Formula; Symmetry; Method; Result
monoclinic KNaBe2F6; C2/c; DFT-r2SCAN; "main component Vzz of the EFG tensor at K 1.27 ×10²¹ V/m²; (Vxx − Vyy)/Vzz at the K site 0.24; magnitude of e²qQ/h at the K site 1.86 MHz; highest NQR transition frequency for K 0.937 MHz; main component Vzz of the EFG tensor at Na 1.11 ×10²¹ V/m²; (Vxx − Vyy)/Vzz at the Na site 0.12"
hexagonal Hf3RhPd2Al3; P-62m; DFT-r2SCAN; "main component Vzz of the EFG tensor at Hf 5.62 ×10²¹ V/m²; (Vxx − Vyy)/Vzz at the Hf site 0.28; magnitude of e²qQ/h at the Hf site 458 MHz; highest NQR transition frequency for Hf 97.4 MHz; main component Vzz of the EFG tensor at Rh 8.28 ×10²¹ V/m²; (Vxx − Vyy)/Vzz at the Rh site 0.00"
BaCrAsO6; P312; r2SCAN+U; "main component Vzz of the EFG tensor at O 6.94 ×10²¹ V/m²; (Vxx − Vyy)/Vzz at the O site 0.64; magnitude of e²qQ/h at the O site 4.30 MHz; highest NQR transition frequency for O 1.21 MHz"
Zn2Ge3O8; P4332; DFT-r2SCAN; "main component Vzz of the EFG tensor at Zn 3.85 ×10²¹ V/m²; (Vxx − Vyy)/Vzz at the Zn site 0.00; magnitude of e²qQ/h at the Zn site 11.3 MHz; highest NQR transition frequency for Zn 3.40 MHz; main component Vzz of the EFG tensor at Ge -3.42 ×10²¹ V/m²; (Vxx − Vyy)/Vzz at the Ge site 0.57"
tetragonal CaCu2F8; I422; DFT-r2SCAN; "main component Vzz of the EFG tensor at Ca 0.35 ×10²¹ V/m²; (Vxx − Vyy)/Vzz at the Ca site 0.15; magnitude of e²qQ/h at the Ca site 0.343 MHz; highest NQR transition frequency for Ca 0.073 MHz; main component Vzz of the EFG tensor at Cu -24.2 ×10²¹ V/m²; (Vxx − Vyy)/Vzz at the Cu site 0.03"
FrBi2Cl7; Cmmm; r2SCAN+rVV10; "main component Vzz of the EFG tensor at Fr -9.56 ×10²¹ V/m²; (Vxx − Vyy)/Vzz at the Fr site 0.90; main component Vzz of the EFG tensor at Bi 11.3 ×10²¹ V/m²; (Vxx − Vyy)/Vzz at the Bi site 0.67; magnitude of e²qQ/h at the Bi site 115 MHz; highest NQR transition frequency for Bi 18.4 MHz"
CrAl; P4/nmm; DFT-r2SCAN; "main component Vzz of the EFG tensor at Cr -0.72 ×10²¹ V/m²; (Vxx − Vyy)/Vzz at the Cr site 0.00; magnitude of e²qQ/h at the Cr site 2.61 MHz; highest NQR transition frequency for Cr 1.30 MHz; main component Vzz of the EFG tensor at Al -0.56 ×10²¹ V/m²; (Vxx − Vyy)/Vzz at the Al site 0.00"
La2Rh4InSn3; P-4m2; DFT-r2SCAN; "main component Vzz of the EFG tensor at La 4.88 ×10²¹ V/m²; (Vxx − Vyy)/Vzz at the La site 0.04; magnitude of e²qQ/h at the La site 24.3 MHz; highest NQR transition frequency for La 5.21 MHz; main component Vzz of the EFG tensor at In -3.04 ×10²¹ V/m²; (Vxx − Vyy)/Vzz at the In site 0.00"
monoclinic rubidium bismuth molybdate; P21/c; DFT-r2SCAN; "main component Vzz of the EFG tensor at Rb 3.60 ×10²¹ V/m²; (Vxx − Vyy)/Vzz at the Rb site 0.88; magnitude of e²qQ/h at the Rb site 11.6 MHz; highest NQR transition frequency for Rb 6.52 MHz; main component Vzz of the EFG tensor at Bi -8.84 ×10²¹ V/m²; (Vxx − Vyy)/Vzz at the Bi site 0.98"
cubic Rb4MgU3O12; Im-3m; DFT-r2SCAN; "main component Vzz of the EFG tensor at Rb -0.50 ×10²¹ V/m²; (Vxx − Vyy)/Vzz at the Rb site 0.00; magnitude of e²qQ/h at the Rb site 1.61 MHz; highest NQR transition frequency for Rb 0.806 MHz; main component Vzz of the EFG tensor at Mg 0.00 ×10²¹ V/m²; main component Vzz of the EFG tensor at U 24.0 ×10²¹ V/m²"
tetragonal Hf4MnIn3; P4/mmm; DFT-r2SCAN; "main component Vzz of the EFG tensor at Mn -3.53 ×10²¹ V/m²; (Vxx − Vyy)/Vzz at the Mn site 0.00; magnitude of e²qQ/h at the Mn site 28.2 MHz; highest NQR transition frequency for Mn 8.45 MHz"
triclinic Cr2Ti3Nb(PO4)6; P1; r2SCAN+U; "main component Vzz of the EFG tensor at Nb -6.29 ×10²¹ V/m²; (Vxx − Vyy)/Vzz at the Nb site 0.75; magnitude of e²qQ/h at the Nb site 48.6 MHz; highest NQR transition frequency for Nb 7.72 MHz"
hexagonal Ca2YCu9; P63/mmc; DFT-r2SCAN; "main component Vzz of the EFG tensor at Ca -0.75 ×10²¹ V/m²; (Vxx − Vyy)/Vzz at the Ca site 0.00; magnitude of e²qQ/h at the Ca site 0.739 MHz; highest NQR transition frequency for Ca 0.158 MHz; main component Vzz of the EFG tensor at Y 6.70 ×10²¹ V/m²; (Vxx − Vyy)/Vzz at the Y site 0.00"
Co2GaGe; P4/mmm; DFT-r2SCAN; "main component Vzz of the EFG tensor at Co -0.25 ×10²¹ V/m²; (Vxx − Vyy)/Vzz at the Co site 0.00; magnitude of e²qQ/h at the Co site 2.59 MHz; highest NQR transition frequency for Co 0.554 MHz; main component Vzz of the EFG tensor at Ga 1.38 ×10²¹ V/m²; (Vxx − Vyy)/Vzz at the Ga site 0.00"
tetragonal Sr2Ag3GaSn4; P-4m2; DFT-r2SCAN; "main component Vzz of the EFG tensor at Sr 2.36 ×10²¹ V/m²; (Vxx − Vyy)/Vzz at the Sr site 0.61; magnitude of e²qQ/h at the Sr site 17.4 MHz; highest NQR transition frequency for Sr 2.81 MHz; main component Vzz of the EFG tensor at Ga -3.99 ×10²¹ V/m²; (Vxx − Vyy)/Vzz at the Ga site 0.00"
orthorhombic Ba2AgGe3; Fmmm; DFT-r2SCAN; "main component Vzz of the EFG tensor at Ag 14.5 ×10²¹ V/m²; (Vxx − Vyy)/Vzz at the Ag site 0.06"